Simulation summary

| Compound | Symmetry | Case | Theory | Remark | Result |
|---|---|---|---|---|---|
| monoclinic KH3FPO4 | P21/c, No. 14 | hole carriers | r²SCAN with spin–orbit coupling | The holes are so heavy that they may hop rather than move in bands, which the calculation assumes | peak τ-scaled power factor σS²/τ at 900 K 2.2 ×10¹⁰ W/(m K² s) |
| rhombohedral TbNaS2 | R-3m, No. 166 | hole carriers | r²SCAN with spin–orbit coupling | - | peak thermoelectric power factor per relaxation time at room temperature for a thermopower magnitude of 100 μV/K or more 14 ×10¹⁰ W/(m K² s) |
| monoclinic Bi5LaO9 | Cm, No. 8 | CB electrons | HSE06 with spin–orbit coupling | - | peak τ-scaled power factor σS²/τ at room temperature 6.7 ×10¹⁰ W/(m K² s); peak τ-scaled power factor σS²/τ at 600 K 14 ×10¹⁰ W/(m K² s); peak τ-scaled power factor σS²/τ at 900 K 23 ×10¹⁰ W/(m K² s) |
| tetragonal Sr5Te4Se | I4/mmm, No. 139 | CB electrons | r²SCAN with spin–orbit coupling | - | peak τ-scaled power factor σS²/τ at room temperature 9.8 ×10¹⁰ W/(m K² s); peak τ-scaled power factor σS²/τ at 600 K 26 ×10¹⁰ W/(m K² s); peak τ-scaled power factor σS²/τ at 900 K 48 ×10¹⁰ W/(m K² s) |
| STAS (TaAl3Sr3Si2O14) | - | CB electrons | HSE06 with spin–orbit coupling | - | peak τ-scaled power factor σS²/τ at room temperature 14 ×10¹⁰ W/(m K² s); peak τ-scaled power factor σS²/τ at 600 K 12 ×10¹⁰ W/(m K² s); peak τ-scaled power factor σS²/τ at 900 K 9.9 ×10¹⁰ W/(m K² s) |
| BaSrHf2O6 | I-42m | electrons | HSE06 with spin–orbit coupling | - | peak τ-scaled power factor σS²/τ at room temperature 7.4 ×10¹⁰ W/(m K² s); peak τ-scaled power factor σS²/τ at 600 K 28 ×10¹⁰ W/(m K² s); peak τ-scaled power factor σS²/τ at 900 K 57 ×10¹⁰ W/(m K² s) |
| SrCaZnAs2 | Cmc21 | holes | HSE06 with spin–orbit coupling | - | peak thermoelectric power factor per relaxation time at room temperature for a thermopower magnitude of 100 μV/K or more 4.0 ×10¹⁰ W/(m K² s) |
| orthorhombic Nb2SrO4 | Pbcm, No. 57 | hole carriers | HSE06 with spin–orbit coupling | - | peak τ-scaled power factor σS²/τ at room temperature 3.3 ×10¹⁰ W/(m K² s); peak τ-scaled power factor σS²/τ at 600 K 8.7 ×10¹⁰ W/(m K² s); peak τ-scaled power factor σS²/τ at 900 K 15 ×10¹⁰ W/(m K² s) |
| monoclinic PdSb2S4 | P21/c, No. 14 | CB electrons | r²SCAN with spin–orbit coupling | The undoped crystal's own electrons and holes change the coefficient by 10 μV/K or more up to 10¹⁹ per cm³ at 900 K, and the second set's often at heavier doping and lower temperature too. Those values hang on the gap, and on giving electrons and holes the same relaxation time. r2SCAN usually makes a gap too narrow. HSE06 gives these bands a gap of 1.40 eV | peak τ-scaled power factor σS²/τ at room temperature 20 ×10¹⁰ W/(m K² s); peak τ-scaled power factor σS²/τ at 600 K 47 ×10¹⁰ W/(m K² s); peak τ-scaled power factor σS²/τ at 900 K 62 ×10¹⁰ W/(m K² s) |
| monoclinic MoSr3O6 | C2/m, No. 12 | hole carriers | r²SCAN with spin–orbit coupling | - | peak τ-scaled power factor σS²/τ at room temperature 13 ×10¹⁰ W/(m K² s); peak τ-scaled power factor σS²/τ at 600 K 25 ×10¹⁰ W/(m K² s); peak τ-scaled power factor σS²/τ at 900 K 28 ×10¹⁰ W/(m K² s) |
| triclinic In2SiS3 | P-1, No. 2 | CB electrons | r²SCAN with spin–orbit coupling | The undoped crystal's own electrons and holes change the coefficient by 10 μV/K or more up to 10¹⁸ per cm³ at 900 K, and the second set's often at heavier doping and lower temperature too. Those values hang on the gap, and on giving electrons and holes the same relaxation time. r2SCAN usually makes a gap too narrow. HSE06 gives these bands a gap of 1.02 eV | peak τ-scaled power factor σS²/τ at room temperature 10 ×10¹⁰ W/(m K² s); peak τ-scaled power factor σS²/τ at 600 K 25 ×10¹⁰ W/(m K² s); peak τ-scaled power factor σS²/τ at 900 K 40 ×10¹⁰ W/(m K² s) |
| orthorhombic TiBi2O5 | Pnma, No. 62 | hole carriers | r²SCAN with spin–orbit coupling | - | peak τ-scaled power factor σS²/τ at room temperature 13 ×10¹⁰ W/(m K² s); peak τ-scaled power factor σS²/τ at 600 K 28 ×10¹⁰ W/(m K² s); peak τ-scaled power factor σS²/τ at 900 K 40 ×10¹⁰ W/(m K² s) |
| rucklidgeite (Bi2PbTe4) | - | CB electrons | HSE06 with spin–orbit coupling | - | peak τ-scaled power factor σS²/τ at room temperature 4.0 ×10¹⁰ W/(m K² s); peak τ-scaled power factor σS²/τ at 600 K 19 ×10¹⁰ W/(m K² s); peak τ-scaled power factor σS²/τ at 900 K 39 ×10¹⁰ W/(m K² s) |
| Péligot's salt (CrKO3Cl) | - | hole carriers | r²SCAN with spin–orbit coupling | The holes are so heavy that they may hop rather than move in bands, which the calculation assumes | peak τ-scaled power factor σS²/τ at room temperature 9.4 ×10¹⁰ W/(m K² s); peak τ-scaled power factor σS²/τ at 600 K 7.8 ×10¹⁰ W/(m K² s); peak τ-scaled power factor σS²/τ at 900 K 6.8 ×10¹⁰ W/(m K² s) |
| cubic TiCs2F6 | Fm-3m, No. 225 | hole carriers | r²SCAN with spin–orbit coupling | The holes are so heavy that they may hop rather than move in bands, which the calculation assumes | peak τ-scaled power factor σS²/τ at room temperature 2.5 ×10¹⁰ W/(m K² s); peak τ-scaled power factor σS²/τ at 600 K 1.9 ×10¹⁰ W/(m K² s); peak τ-scaled power factor σS²/τ at 900 K 2.0 ×10¹⁰ W/(m K² s) |
| orthorhombic Ta2SrN4 | Cmcm, No. 63 | hole carriers | r²SCAN with spin–orbit coupling | The undoped crystal's own electrons and holes change the coefficient by 10 μV/K or more up to 10¹⁸ per cm³ at 600 K and up to 10¹⁹ at 900 K, and the second set's often at heavier doping and lower temperature too. Those values, of which some even have their sign reversed, hang on the gap, and on giving electrons and holes the same relaxation time. r2SCAN usually makes a gap too narrow. HSE06 gives these bands a gap of 1.15 eV | peak τ-scaled power factor σS²/τ at room temperature 21 ×10¹⁰ W/(m K² s); peak τ-scaled power factor σS²/τ at 600 K 43 ×10¹⁰ W/(m K² s); peak τ-scaled power factor σS²/τ at 900 K 54 ×10¹⁰ W/(m K² s) |